Simulation summary

With DFT-r2SCAN, we obtain for CaReN2 in No. 123 a states at Fermi level with spin-orbit coupling of 0.26 per eV per atom. With DFT-r2SCAN, we obtain for Sc4Hf3NbN8 in R-3m a states at Fermi level with spin-orbit coupling of 0.26 per eV per atom and a cohesive energy with spin-orbit coupling of 6.94 eV/atom. Calculations on LaTaRu in No. 129 with DFT-r2SCAN yield a states at Fermi level with spin-orbit coupling of 1.15 per eV per atom and a cohesive energy with spin-orbit coupling of 6.05 eV/atom. Calculations on Tl3RhPa2Se6 in C2/m with r2SCAN+rVV10 yield a states at Fermi level with spin-orbit coupling of 0.47 per eV per atom. Calculations on TaWMo in No. 156 with DFT-r2SCAN yield a states at Fermi level with spin-orbit coupling of 0.42 per eV per atom. Calculations on Zr3AuS in Cmcm with DFT-r2SCAN yield a states at Fermi level with spin-orbit coupling of 0.85 per eV per atom. Calculations on Sr2Zn3Al4Sn in No. 115 with DFT-r2SCAN yield a states at Fermi level with spin-orbit coupling of 0.26 per eV per atom. Calculations on Pt2AsTe in No. 160 with r2SCAN+rVV10 yield a states at Fermi level with spin-orbit coupling of 0.38 per eV per atom. Calculations on LaMnIrGe2 in No. 119 with DFT-r2SCAN yield a states at Fermi level with spin-orbit coupling of 0.42 per eV per atom. Calculations on La2CuAu3Sn4 in No. 115 with DFT-r2SCAN yield a states at Fermi level with spin-orbit coupling of 0.39 per eV per atom. With DFT-r2SCAN, we obtain for ThCu2Si2 in No. 139 a states at Fermi level with spin-orbit coupling of 0.26 per eV per atom. With DFT-r2SCAN, we obtain for Th2Fe17H3 in R-3m a states at Fermi level with spin-orbit coupling of 0.49 per eV per atom. With DFT-r2SCAN, we obtain for Li4PdPtH4 in No. 123 a states at Fermi level with spin-orbit coupling of 0.09 per eV per atom. With DFT-r2SCAN, we obtain for La2Rh3AgSn4 in No. 115 a states at Fermi level with spin-orbit coupling of 0.68 per eV per atom. With DFT-r2SCAN, we obtain for Ca2ZrIr4Ge3 in No. 115 a states at Fermi level with spin-orbit coupling of 0.47 per eV per atom. Calculations on Y4Au2In5 in No. 10 with DFT-r2SCAN yield a states at Fermi level with spin-orbit coupling of 0.55 per eV per atom. Calculations on Sr2IrGa2 in C2/m with DFT-r2SCAN yield a states at Fermi level with spin-orbit coupling of 0.56 per eV per atom. With DFT-r2SCAN, we obtain for YbS2 in No. 2 a states at Fermi level with spin-orbit coupling of 1.34 per eV per atom. With r2SCAN+rVV10, we obtain for BaLa2Sb2 in No. 127 a states at Fermi level with spin-orbit coupling of 0.76 per eV per atom. Calculations on Sc7Sn3C2 in No. 65 with DFT-r2SCAN yield a states at Fermi level with spin-orbit coupling of 0.42 per eV per atom. Calculations on AgScSn2Te4 in P2/m with r2SCAN+rVV10 yield a states at Fermi level with spin-orbit coupling of 0.02 per eV per atom. With r2SCAN+rVV10, we obtain for La3SbPN in No. 11 a states at Fermi level with spin-orbit coupling of 0.016 per eV per atom. Calculations on SrMgAu2Ga in No. 119 with DFT-r2SCAN yield a states at Fermi level with spin-orbit coupling of 0.49 per eV per atom. With DFT-r2SCAN, we obtain for Y5IrIn2 in No. 62 a states at Fermi level with spin-orbit coupling of 0.54 per eV per atom. With DFT-r2SCAN, we obtain for ScRh3Sn2 in No. 164 a states at Fermi level with spin-orbit coupling of 0.63 per eV per atom. With DFT-r2SCAN, we obtain for HfAuGa in No. 187 a states at Fermi level with spin-orbit coupling of 0.29 per eV per atom. Calculations on Sc5HfIn3 in No. 193 with DFT-r2SCAN yield a states at Fermi level with spin-orbit coupling of 0.70 per eV per atom. Calculations on CaPt2GeSi in No. 129 with DFT-r2SCAN yield a states at Fermi level with spin-orbit coupling of 0.45 per eV per atom. Calculations on Y2Ru3Sn5 in Ibam with DFT-r2SCAN yield a states at Fermi level with spin-orbit coupling of 0.22 per eV per atom. With r2SCAN+rVV10, we obtain for LaErPdTe3 in P21/m a states at Fermi level with spin-orbit coupling of 0.03 per eV per atom. Calculations on Hf5TaRu4 in No. 123 with DFT-r2SCAN yield a states at Fermi level with spin-orbit coupling of 0.40 per eV per atom and a cohesive energy with spin-orbit coupling of 6.88 eV/atom. With DFT-r2SCAN, we obtain for HfNb2In in No. 123 a states at Fermi level with spin-orbit coupling of 0.98 per eV per atom.